Simulation summary

| Compound | Symmetry | Method | Result |
|---|---|---|---|
| Pb2CrVO7F | P21 | r2SCAN+U | magnetic moment per formula unit 0.00 μB |
| BeGa2SnAs4 | I-4 | r2SCAN meta-GGA | net magnetic moment 0.00 μB/formula unit |